DFT results

We ran VASP (PBE+U) on 250-nm-thick Ca-containing Ga18In18N36 with a background doping of 1 × 10¹⁷ cm⁻³ and found that its transition level referenced to the VBM is 0.5029 eV, its Voc is 1.31 V and its power conversion efficiency is 11.2 %.
We ran VASP (PBE+U) on GaN containing barium as an impurity and found that its transition level referenced to the VBM is 1.216 eV, its peak temperature in the DLTS spectrum is 579 K, its photoluminescence (PL) transition energy is 1.60 eV and its electron radiative capture coefficient is 0.0803 10⁻¹³ cm³/s.